Calculated properties

Sr2SnSeS3 [Ama2], electrons | r²SCAN with spin–orbit coupling | maximum PF/τ at 300 K 3.5 ×10¹⁰ W/(m K² s) | maximum PF/τ at 600 K 6.8 ×10¹⁰ W/(m K² s) | maximum PF/τ at 900 K 8.0 ×10¹⁰ W/(m K² s)
Li2Ca5Si4S8 [P-3m1], (0001) surface | r²SCAN+rVV10 | E_surf 0.27 J/m²